{"formula": "triclinic RbRuBrCl6", "sg": "P1", "xc": "r2SCAN+rVV10", "energy of formation [eV per atom]": -0.99}
{"formula": "Pd9InAl2", "sg": "P4/mmm", "xc": "r2SCAN", "energy of formation [eV per atom]": -0.56}
{"formula": "hexagonal Ti3Ir2Ge3", "sg": "P-62m", "xc": "r2SCAN", "energy of formation [eV per atom]": -0.68}
{"formula": "rhombohedral SrInB2O6", "sg": "R-3", "xc": "PBEsol", "energy of formation [eV per atom]": -2.25}
{"formula": "phenakite-type lithium molybdate", "xc": "r2SCAN+D3", "energy of formation [eV per atom]": -2.32, "experimental value": "formation enthalpy = -363.36 kcal/mol (298 K)"}
{"formula": "orthorhombic Pd8Sn2S", "sg": "Immm", "xc": "r2SCAN", "energy of formation [eV per atom]": -0.40}
{"formula": "tetragonal BaPt2Ga2", "sg": "P4/nmm", "xc": "LDA", "remark": "doubtful: it includes the strain energy of another functional's geometry", "energy of formation [eV per atom]": -0.81}
{"formula": "trigonal Bi4In2S9", "sg": "P-3c1", "xc": "r2SCAN+rVV10", "energy of formation [eV per atom]": -0.50}
{"formula": "monoclinic HCl3", "sg": "P21/m", "xc": "LDA", "energy of formation [eV per atom]": -0.43}
{"formula": "monoclinic MgPb2SnSe4", "sg": "C2/m", "xc": "LDA", "remark": "doubtful: it includes the strain energy of another functional's geometry", "energy of formation [eV per atom]": -0.72}
{"formula": "orthorhombic Sr3Sc2In9", "sg": "Immm", "xc": "r2SCAN", "energy of formation [eV per atom]": -0.51}
{"formula": "tetragonal NiZrGeAs", "sg": "P4/nmm", "xc": "LDA", "remark": "doubtful: it includes the strain energy of another functional's geometry", "energy of formation [eV per atom]": -0.79}
{"formula": "triclinic UPCl10", "sg": "P-1", "xc": "r2SCAN+rVV10", "energy of formation [eV per atom]": -1.48}
{"formula": "rhombohedral TiTa2Be9", "sg": "R-3m", "xc": "r2SCAN", "energy of formation [eV per atom]": -0.24}
{"formula": "HfZrTiTeSe5", "sg": "P1", "xc": "LDA", "energy of formation [eV per atom]": -1.23}
{"formula": "rhombohedral K2BiInBr6", "sg": "R3", "xc": "r2SCAN+rVV10", "energy of formation [eV per atom]": -1.26}